DFT results

[r²SCAN] cobalt monoboride (CoB) [Pnma, No. 62], (001) facet, top layer CoB, then CoB: vacuum work function = 5.19 eV
[HSE06 + SOC] tantalum(IV) oxide (TaO₂) [I4₁/a, No. 88], CB electrons: Seebeck coefficient at 900 K and a carrier concentration of 1e+18 cm⁻³ = -753 uV/K, Seebeck coefficient at 900 K and a carrier concentration of 1e+19 cm⁻³ = -591 uV/K, Seebeck coefficient at 900 K and a carrier concentration of 1e+20 cm⁻³ = -393 uV/K, Seebeck coefficient at 900 K and a carrier concentration of 1e+21 cm⁻³ = -199 uV/K
[r2SCAN+rVV10] BaAu4SnSb2 [P4/mmm]: intraband plasma frequency = 4.43 eV, vF,rms = 7.49 ×10⁵ m/s, ρλ = 19.7 ×10⁻¹⁶ Ω m², lowest plasma frequency ωp = 3.54 eV, maximum Drude plasma frequency = 4.81 eV, ρ0λ along the best axis = 17.2 ×10⁻¹⁶ Ω m²
[r²SCAN] Pb3SSe2 [P21/m], (100) surface, 14.8 Å film: calculated band gap Eg = 1.01 eV
[r2SCAN+rVV10 shifted to the HSE06 gap] KPdH2Cl8 [P-1]: calculated E_onset − Eg = 0.22 eV, optical absorption edge at 10 μm⁻¹ (direct transitions only) = 1.85 eV, maximum theoretical PV efficiency for a 0.5-micrometer-thick absorber (direct absorption only) = 22.8 %
[r2SCAN+rVV10 shifted to the HSE06 gap] UP₂S₆ [P4₂/m, No. 84]: calculated E_onset − Eg = 0.19 eV, optical absorption edge at 10 μm⁻¹ (direct transitions only) = 3.77 eV, α_direct at λ = 589 nm = 0.00 per μm, maximum theoretical PV efficiency for a 0.5-micrometer-thick absorber (direct absorption only) = 8.1 %
[r2SCAN + SOC] beta-zirconium nitride bromide: spin splitting ΔEVB = 0.00 meV, valence-band linear Rashba/Dresselhaus spin-splitting coefficient = 0.00 eV Å, conduction-band spin splitting Δc = 0.00 meV, linear spin-splitting coefficient of the conduction band = 0.00 eV Å
[r²SCAN] La-Ag-Zn compound La₂Ag₂Zn [C2/m, No. 12]: atomic volume = 25.6 Å³ per atom
[GGA-PBEsol] SrCa2N2 [C2/m], compare: mixture: V_PBEsol = 18.48 Å³ per atom, E_f (PBEsol) = -0.763 eV per atom
[r²SCAN] La2ON [P-3m1]: per-atom electron population of the occupied La(5d) states = 1.5, occupied La 5d band center relative to the Fermi level = -3.01 eV, per-atom electron population of the occupied La(4f) states = 0.2, occupied La 4f band center relative to the Fermi level = -2.97 eV, per-atom electron population of the occupied O(2p) states = 4.8, occupied O 2p band center relative to the Fermi level = -4.92 eV
[r2SCAN+U] Na₃PuO₄(OH)₂ [Fdd2, No. 43]: Vzz(H) = 4.09 ×10²¹ V/m², EFG asymmetry parameter η at the H site = 0.04, unsigned quadrupole coupling constant (QCC) of H = 0.283 MHz, highest NQR transition frequency for H = 0.215 MHz
[r2SCAN+U shifted to the HSE06 gap] calcium iron vanadium oxide (Ca₂FeVO₆) [P2₁/c, No. 14]: principal refractive index at 589 nm (27° from a) = 2.70, n(589 nm) at 62° from c = 2.74, refractive index along the b axis at 589 nm = 2.74
[r2SCAN+rVV10] BiCuTe2 [Pnma]: incompressibility = 42 GPa
[GGA-PBEsol] Na₃LiH₄S₄ [P1, No. 1]: static dielectric constant = 5.0
[GGA-PBEsol] V-Cr-Mo-In compound V₆Cr₂Mo₃In [Immm, No. 71], under 9 GPa: density of states N(E) averaged over approximately EF ± 0.4 eV = 0.781 states/eV per atom
[BEEF-vdW] Ba2CoIn [R3m]: ΔHf = 0.02 eV per atom
[r²SCAN] Ti-W-Mn compound TiW₂Mn [P4/nmm, No. 129]: closest Ti–Mn contact distance = 2.60 angstrom, closest W–Mn contact distance = 2.64 angstrom, nearest-neighbour spacing d(W–W) = 2.69 angstrom
[r2SCAN+U] Sr₃VSi₂O₈ [P3̄m1, No. 164]: average net Bader charge per Sr atom = 1.64 e, average net Bader charge per V atom = 1.56 e, average net Bader charge per Si atom = 3.30 e, average net Bader charge per O atom = -1.63 e
[r²SCAN] titanium vanadium platinum nitride (Ti₂VPtN) [P4/mmm, No. 123], -1% equibiaxial strain in (110): calculated band gap Eg = 0.00 eV
[r²SCAN] Zr-Mn-Fe compound Zr₃Mn₂Fe [P4/mmm, No. 123]: Zr 4d PDOS at EF (states/eV/Zr atom) = 0.79, Mn 3d PDOS at EF (states/eV/Mn atom) = 0.80, Fe 3d PDOS at EF (states/eV/Fe atom) = 0.62
[r2SCAN+rVV10] magnesium antimonide (MgSb) [Pbca, No. 61]: electron DOS mass mde = 1.1 m0, CB effective density of states at 300 K = 3e+19 cm^-3, splitting between the lowest and second-lowest conduction bands = 0.00 eV, valence-band hole effective mass = 0.47 m0, valence band DOS mass = 0.89 m0, valence band effective density of states Nv at 300 K = 2.1e+19 cm^-3
[r²SCAN] hafnium zirconium boride (HfZrB₄) [P6/mmm, No. 191]: unscreened free-carrier plasma energy ħω_p = 4.59 eV, minimum unscreened plasma energy over polarizations = 4.30 eV, lowest bulk plasmon energy = 21.58 eV, opaque-surface solar absorptance α_sol = 45 %, T_lum (film thickness 10 nm) = 22 %, spectral extent of optical hyperbolicity = 0.00 eV
[DFT-LDA] W2S3Te [C2/m], sheet, 2 layers (remark: doubtful): average electron effective mass = 0.47 m0
[r²SCAN] hafnium cobalt nitride (Hf₃CoN) [Cmcm, No. 63]: intraband plasma frequency = 2.77 eV, vF,rms = 3.68 ×10⁵ m/s, ρλ = 24.8 ×10⁻¹⁶ Ω m², lowest plasma frequency ωp = 2.23 eV, maximum Drude plasma frequency = 3.60 eV, ρ0λ along the best axis = 14.6 ×10⁻¹⁶ Ω m²